DFT results

rigid-ion Morse (force field) gives CaMgSn2O6 in Imm2 a cell volume V of 239.2 Å³, a number of formula units Z of 2 and a volume per atom of 11.96 Å³.
PW91 gives beta-strontium bromide a conventional cell volume of 413.6 Å³ and a number of formula units Z of 4.
DFT (LDA) predicts that RbNbO3 in R3m has a unit cell volume (hexagonal axes) of 194.2 Å³ and a number of formula units Z of 3.
DFT-PBEsol gives tetragonal ZnCaSr₃Ba in #139 a unit cell volume (Z = 4) of 1026 Å³.
DFT-r2SCAN gives monoclinic Hf₂CN in #12 a unit-cell volume (Z = 4) of 192.8 Å³ and a volume per atom of 12.05 Å³.
DFT (LDA) gives tetragonal magnesium germanium nitride (MgGeN₂) in #122 a unit-cell volume of 183.6 Å³, a number of formula units Z of 4 and a volume per atom of 11.48 Å³.
PET-OMat-S (machine-learned potential) predicts that Si2CGe in P3m1 has a unit cell volume of 61.18 Å³ and a number of formula units Z of 1.
DFT-PBE gives tetragonal GaSi₂VO₈ in #119 a cell volume V of 231.4 Å³, a number of atoms in the cell of 24 and a volume per atom of 9.643 Å³.
DFT-HSE06 predicts that monoclinic TiAlAgS₄ in #5 has a unit cell volume (Z = 6) of 977.9 Å³.
DFT-PBE predicts that rhombohedral alumina (Al₂O₃) in #160 has a volume of the conventional unit cell (hexagonal axes, 15 atoms) of 140.3 Å³.
DFT-HSE06 predicts that cubic CuNaS in #216 has a unit cell volume (12 atoms) of 215.2 Å³ and a volume per atom of 17.93 Å³.
DFT (LDA) predicts that tetragonal LaLiO₂ in #129 has a cell volume (8 atoms) of 111.3 Å³ and a volume per atom of 13.91 Å³.
DFT-PBEsol predicts that hexagonal CuAu₂Y₃Mg₃ in #189 has a unit cell volume (Z = 1) of 194.3 Å³ and a volume per atom of 21.59 Å³.
DFT-r2SCAN predicts that Y3AuZn2Al3 in P-62m has a cell volume of 182.6 Å³, a number of formula units Z of 1 and a volume per atom of 20.29 Å³.
Stillinger-Weber (force field) gives trigonal ordered Hg₀.₅Zn₀.₅S₀.₇₅Se₀.₂₅ in #156 a volume of the unit cell (16 atoms) of 369.2 Å³ and a volume per atom of 23.08 Å³.
DFT-r2SCAN predicts that rhombohedral Ni₃Ca₂S₂ in #166 has a conventional cell volume (hexagonal axes, Z = 3) of 399.4 Å³ and a volume per atom of 19.02 Å³.